Calculated properties

At the r²SCAN level, orthorhombic Pd<sub>2</sub>Th [Cmcm] shows a unit-cell volume (12 atoms) of 248.6 Å³ and a volume per atom of 20.72 Å³. At the N12 level, CaZrO3 [R-3c] shows a volume of the unit cell (hexagonal axes) of 385.3 Å³, a number of atoms in the cell of 30 and a volume per atom of 12.84 Å³. According to rVV10, In2TeO3 [Pma2] has a cell volume (12 atoms) of 260.7 Å³ and a volume per atom of 21.73 Å³. According to r²SCAN, trigonal NbAgF<sub>6</sub> [P-31c] has a volume of the unit cell of 259.7 Å³ and a number of atoms in the cell of 16. At the GGA-PBEsol level, tetragonal GeSi<sub>3</sub> [P-4m2] shows a cell volume V (4 atoms) of 82.56 Å³ and a volume per atom of 20.64 Å³. At the rev-vdW-DF2 level, Cu2MoCl6 [R-3] shows a unit-cell volume (hexagonal axes, Z = 3) of 582.8 Å³ and a volume per atom of 21.58 Å³. At the r²SCAN level, orthorhombic Pt<sub>3</sub>Ti [Pmmn] shows a conventional cell volume of 120.9 Å³ and a number of formula units Z of 2. At the PBEsol+D3 level, tetragonal Sr<sub>4</sub>PBiO [I4mm] shows a cell volume (14 atoms) of 394.6 Å³. According to optB88-vdW, monoclinic AlSc<sub>3</sub>N<sub>4</sub> [P2/m] has a cell volume V (16 atoms) of 172.3 Å³. According to DFT-LDA, tetragonal TaCuAg<sub>2</sub>Te<sub>4</sub> [P-42m] has a cell volume V (8 atoms) of 220.7 Å³. According to B3LYP, monoclinic Nb<sub>2</sub>K<sub>3</sub>AsSe<sub>11</sub> [Cc] (remark: it relaxed far from the starting structure) has a cell volume (68 atoms) of 2203 Å³ and a volume per atom of 32.39 Å³. According to r²SCAN, valentinite (Sb<sub>2</sub>O<sub>3</sub>) has a conventional cell volume of 342.4 Å³ and a number of atoms in the cell of 20. According to r²SCAN, tetragonal Ti<sub>2</sub>Zr<sub>2</sub>GeSi [P4mm] has a cell volume V of 107.9 Å³ and a number of formula units Z of 1. At the GGA-PBE level, hexagonal Sc<sub>2</sub>BeP<sub>2</sub>S [P-6m2] shows a volume of the conventional unit cell of 128.0 Å³ and a number of formula units Z of 1. At the r²SCAN level, monoclinic Ru<sub>4</sub>Sr<sub>7</sub>O<sub>19</sub> [C2/m] shows a conventional cell volume (Z = 2) of 770.4 Å³. At the r²SCAN level, LaYTi [P4/nmm] shows a unit-cell volume (6 atoms) of 176.2 Å³. According to optB88-vdW, W2Al [I4/mcm] has a cell volume (12 atoms) of 185.7 Å³. At the EAM (force field) level, Al3Cu [Pm-3m] shows a cell volume V of 54.86 Å³, a number of formula units Z of 1 and a volume per atom of 13.71 Å³. At the GGA-PBE level, W4MoRe3 [P-4m2] shows a conventional cell volume of 126.5 Å³, a number of formula units Z of 1 and a volume per atom of 15.81 Å³. At the DFT-LDA level, tetragonal Hf<sub>2</sub>Na<sub>2</sub>O<sub>5</sub> [P4/mmm] shows a unit-cell volume (Z = 1) of 120.4 Å³. According to r²SCAN+rVV10, triclinic LaNaP<sub>2</sub>Se<sub>6</sub> [P-1] has a volume of the conventional unit cell of 526.0 Å³, a number of formula units Z of 2 and a volume per atom of 26.30 Å³. According to PET-OMAD-S+D3(BJ) (machine-learned potential), tetragonal HgCd<sub>2</sub>STe<sub>2</sub> [I-4m2] has a cell volume V (12 atoms) of 358.0 Å³. According to optB88-vdW, PtPbPO6 [P312] has a unit cell volume of 113.2 Å³, a number of atoms in the cell of 9 and a volume per atom of 12.58 Å³. According to r²SCAN, orthorhombic AlZn<sub>2</sub>NS<sub>2</sub> [Cmc2<sub>1</sub>] has a cell volume of 386.8 Å³ and a number of atoms in the cell of 24.